Simulation summary

Calculations on Mn5Ir [Amm2] with DFT (r2SCAN) yield a states at the Fermi level per eV per atom of its element (Mn 3d) of 0.54 and a states at the Fermi level per eV per atom of its element (Ir 5d) of 0.47.
Calculations on Rh2AgZn3 [Cmmm] with DFT (r2SCAN) yield a states at the Fermi level per eV per atom of its element (Rh 4d) of 0.19, a states at the Fermi level per eV per atom of its element (Ag 4d) of 0.013 and a states at the Fermi level per eV per atom of its element (Zn 3d) of 0.007.
Calculations on Hf2Au2In [P42/mnm] with DFT (r2SCAN) yield a states at the Fermi level per eV per atom of its element (Hf 5d) of 0.66, a states at the Fermi level per eV per atom of its element (Au 5d) of 0.080, a states at the Fermi level per eV per atom of its element (In 5s) of 0.034 and a states at the Fermi level per eV per atom of its element (In 5p) of 0.12.
With r²SCAN+rVV10, we obtain for Y4SbTe3 [Cmmm] a states at the Fermi level per eV per atom of its element (Y 4d) of 0.82, a states at the Fermi level per eV per atom of its element (Sb 5s) of 0.006, a states at the Fermi level per eV per atom of its element (Sb 5p) of 0.075, a states at the Fermi level per eV per atom of its element (Te 5s) of 0.006 and a states at the Fermi level per eV per atom of its element (Te 5p) of 0.077.
Calculations on CrFeIr6 [P4/mmm] with DFT (r2SCAN) yield a states at the Fermi level per eV per atom of its element (Cr 3d) of 0.89, a states at the Fermi level per eV per atom of its element (Fe 3d) of 0.60 and a states at the Fermi level per eV per atom of its element (Ir 5d) of 0.71.
Calculations on CrNi14Pt [P4/mmm] with DFT (r2SCAN) yield a states at the Fermi level per eV per atom of its element (Cr 3d) of 1.40, a states at the Fermi level per eV per atom of its element (Ni 3d) of 1.13 and a states at the Fermi level per eV per atom of its element (Pt 5d) of 0.47.
With DFT (r2SCAN), we obtain for Ba3SrCa3 [P6/mmm] a states at the Fermi level per eV per atom of its element (Ba 5d) of 0.82, a states at the Fermi level per eV per atom of its element (Sr 4d) of 0.56 and a states at the Fermi level per eV per atom of its element (Ca 3d) of 0.50.
Calculations on TbPt2Ge2 [P4/nmm] with DFT (r2SCAN) yield a states at the Fermi level per eV per atom of its element (Tb 5d) of 0.72, a states at the Fermi level per eV per atom of its element (Pt 5d) of 0.37, a states at the Fermi level per eV per atom of its element (Ge 4s) of 0.084 and a states at the Fermi level per eV per atom of its element (Ge 4p) of 0.34.